Task: estimate the HISS result for the Cs2Se(010) surface (space group Fdd2) (thickness t = 4.8 Å).
Answer: surface electron affinity χ 0.84 eV